crystal, space group, functional, unit cell volume [Å³], number of formula units Z, volume per atom [Å³]
VSi, P2_13, MACE-MPA-0 (machine-learned potential), 106.1, 4, 13.26